Computed values

At the DFT-PBEsol level, SnSi3CGe3 [Amm2] shows a lowest optical phonon at the zone centre (negative if imaginary) of 56.20 cm⁻¹.
According to DFT-r2SCAN, LiVO3 [R3c] has a magnetic moment of 0.0 μB per atom.
At the PET-OMAD-S+D3(BJ) (machine-learned potential) level, Hf₂TiSe₃S₃ [No. 1] shows a lowest optical phonon at the zone centre (negative if imaginary) of 66.34 cm⁻¹.
At the DFT-r2SCAN level, B_Si substitutional impurity at the IrSi(001)∥Si(111) interface (2D concentration of 1.3×10¹⁴ atoms per cm²) (remark: another sort of site lies lower; the contact is strongly strained; an idealized interface; this method failed its lab check) shows an energy relative to the main interface site (as an interstitial, in the interior of IrSi) of -0.17 eV and an energy relative to the main interface site (in place of Si, in the interior of IrSi) of 1.51 eV.
At the r2SCAN+rVV10 level, SnSe₂ [No. 166] shows a vibrational free energy (50 K) of 25 meV/atom, a vibrational free energy (100 K) of 19 meV/atom, a vibrational free energy (200 K) of -4 meV/atom, a vibrational free energy (298 K) of -39 meV/atom, a vibrational free energy (600 K) of -189 meV/atom and a vibrational free energy (1000 K) of -447 meV/atom.
According to DFT-HSE06, SrAgO₂ [No. 12] has a theoretical band gap of 1.9 eV.
According to HSE06, intrinsic part, bands filled at 300 K, rock-salt YBi has a spin Hall conductivity in HSE06 of 15 ħ/e S/cm and a spin Hall conductivity in HSE06 with the spin along its own flow of 0 ħ/e S/cm.
At the DFT-r2SCAN level, YZn₁₂ [No. 139] shows a permittivity at 633 nm (ε1) of 3.9 and a permittivity at 633 nm (ε2) of 36.
According to DFT-r2SCAN, ScZr₃Mn₈ [No. 8] has a field gradient Vzz (Sc) of -1.34 ×10²¹ V/m², a field gradient's asymmetry (Sc) of 0.05, a quadrupole coupling size (Sc) of 7.11 MHz and a highest NQR line (Sc) of 1.52 MHz.
At the DFT-r2SCAN level, 119Sn Mössbauer spectroscopy of Sr₃Sn₂ [No. 96] shows an isomer shift against CaSnO3 or SnO2 (Sn) of 1.90 mm/s, a quadrupole splitting (Sn) of -1.36 mm/s, a field gradient Vzz (Sn) of 16.2 ×10²¹ V/m² and a field gradient's asymmetry (Sn) of 0.22.
At the DFT-r2SCAN level, Ba₈PtAgAu₂ [No. 10] shows a volume of 48 Å³ per atom.
At the r2SCAN+rVV10 level, Rb₂TeSe₄ [No. 12] shows a bulk modulus of 21 GPa.
According to r2SCAN+U, MnCr2F8 [I-42m] (at 300 K) has a lattice thermal conductivity (a) of 6.0 W/(m K), a lattice thermal conductivity (b) of 6.0 W/(m K) and a lattice thermal conductivity (c) of 2.8 W/(m K).
According to DFT-r2SCAN, ZrRh₂Pt [No. 123] has a wavelength (dip in reflectance) of 610 nm and a reflectance (dip in reflectance) of 45 %.
At the DFT-r2SCAN level, Li₄HfTiO₆ [No. 5] shows a formation energy of -2.9 eV per atom.
At the optB88-vdW level, Pt₅Ni₄Co [No. 123] (+5.4% shear deformation between [110] and [001]) shows a density of states within about 0.2 eV of the Fermi level of 1.450 states/eV per atom, a spin polarisation near the Fermi level of -42.61 % and a largest spin moment on one atom of 1.798 μB.
At the DFT-HSE06 level, GaAl4P4As [R3m] shows a lattice constant a of 3.894 Å, a lattice constant c of 47.71 Å, a density of 2.993 g/cm³ and a mean distance to the nearest neighbour of 2.374 Å.
According to DFT-r2SCAN, V₃Fe₅ [No. 229] has an electrons per atom (filled shells, V 3d) of 3.9, a band centre from the Fermi level (filled shells, V 3d) of -2.56 eV, an electrons per atom (filled shells, Fe 3d) of 6.8 and a band centre from the Fermi level (filled shells, Fe 3d) of -2.93 eV.
According to DFT-r2SCAN, Ta₄Mn₇Si [No. 164] has a shear modulus of 128 GPa and a Young's modulus of 314 GPa.
According to DFT-r2SCAN, VFeRu₂ [No. 225] has a mean Bader basin volume (V) of 9.2 Å³, a mean Bader basin volume (Fe) of 10.3 Å³ and a mean Bader basin volume (Ru) of 16.8 Å³.
At the r2SCAN+rVV10 level, KGa₂UCl₈ [No. 10] shows an energy above hull of 213 meV/atom, a cohesive energy of 3.58 eV/atom, a density of 3.04 g/cm³ and a formation energy with spin-orbit coupling of -1.633 eV/atom.
According to r2SCAN+U+rVV10 shifted to the HSE06 gap, Rb3Mn2GeBr9 [P-3m1] has a refractive index at 589 nm (across c) of 2.09 and a refractive index at 589 nm (along c) of 2.08.
At the DFT (LDA) level, monoclinic NbTe2 [C2/m] (+2.25% uniaxial strain along [010], other dimensions held) shows a density of states within about 0.2 eV of the Fermi level of 0.417 states/eV per atom, an energy relative to the unstrained cell of 4.670 meV/atom and a uniaxial stress, positive in tension of 2.559 GPa.
According to r2SCAN+rVV10, AuSbS₃ [No. 14] has an elastic constant (C44) of 15.0 GPa, an elastic constant (C55) of 15.3 GPa, an elastic constant (C66) of 6.9 GPa, an elastic constant (C15) of 8.4 GPa, an elastic constant (C25) of -4.0 GPa and an elastic constant (C35) of 1.8 GPa.